Calculated properties

Calculations on the point defect Al(Li) in LiAlSi2O6 (C2/c) with HSE06 hybrid DFT yield a (2−/4−) level relative to the valence band maximum of 7.05 eV and a (2−/4−) level's depth below the conduction band minimum of 0.49 eV.
With r2SCAN meta-GGA, we obtain for the point defect Vac(Ga)^{0} in Dy2Pd4Ga3 (Cmce) (remark: 4f moments left out) a vacancy-induced change in total magnetic moment of 0.00 Bohr magnetons.